DFT results

| formula | symmetry | functional | auxiliary-field QMC cohesive energy E_coh [eV atom⁻¹] | fraction of the cohesive energy due to electron correlation [%] | experiment |
|---|---|---|---|---|---|
| orthorhombic GeS | - | AFQMC on cohesion (with the RPA's size correction) | 3.78 | 54 | cohesive energy 715 kJ/mol (heats of formation) |
| BiNaO2 | C2/c | AFQMC on cohesion (with the RPA's size correction) | 3.76 | 57.9 | - |